First-principles data

We ran r2SCAN on tetragonal Ag1 Ge1 In1 Se4 (space group #82) and found that its unit cell volume is 394.2 Å³ and its number of atoms in the cell is 14.